Compound	Space group	Functional	Remark	Result	experimental value
SrBi6V4O20	P-1	DFT (r2SCAN)	-	electronic permittivity 4.95; ionic permittivity 32.8; refractive index 2.23; birefringence 0.112; reflectance below the gap 0.144; electronic polarisability 62.7 Å³ per formula unit	-
SrCaAg2P2	P-3m1	DFT (r2SCAN)	-	electronic permittivity 11.5; ionic permittivity 14.7; refractive index 3.39; birefringence 0.637; reflectance below the gap 0.297; electronic polarisability 24.5 Å³ per formula unit	-
Sc3TaO7	Cmcm	DFT (r2SCAN)	has imaginary modes	electronic permittivity 4.85; refractive index 2.20; birefringence 0.078; reflectance below the gap 0.141; electronic polarisability 16.9 Å³ per formula unit; highest polar longitudinal frequency 802 cm-1	-
CsAu3Se2	P-3m1	r2SCAN and r2SCAN+rVV10	-	electronic permittivity 6.09; ionic permittivity 2.03; refractive index 2.47; birefringence 0.318; reflectance below the gap 0.179; electronic polarisability 26.4 Å³ per formula unit	-
Ba2SrTi2O7	I4/mmm	hybrid DFT (HSE06)	-	electronic permittivity 4.58; lowest optical vibration at Γ -123 cm⁻¹; highest vibration at Γ, with the longitudinal shift 764 cm⁻¹	-
BaEr2ZnO5	Pnma	DFT (r2SCAN)	-	electronic permittivity 4.18	-
TiBr3	P-1	hybrid DFT (HSE06)	-	electronic permittivity 4.06; refractive index 2.01; birefringence 0.239; reflectance below the gap 0.113; electronic polarisability 13.8 Å³ per formula unit	-
rambergite (MnS)	-	hybrid DFT (HSE06)	-	electronic permittivity 5.02; refractive index 2.24; birefringence 0.026; reflectance below the gap 0.147; electronic polarisability 5.85 Å³ per formula unit	electronic permittivity = 6 (γ), refractive index = 2.45 (wurtzite, at 589 nm, average over directions)